Simulation summary

CoNi (P-6m2) | DFT (r2SCAN) | magnetic moment: 2.5 μB per formula unit
Cu2TiY (P4/mmm) | DFT-LDA | magnetic moment: 0.00 μB per formula unit
YMn6Sn2Si2Ge2 (P6/mmm) | DFT (r2SCAN) (remark: another spin order may be lower) | magnetic moment: 13.32 μB per formula unit
CuGaAlO3(OH) (Pmn21) | r2SCAN+D4 | magnetic moment: 0.00 μB per formula unit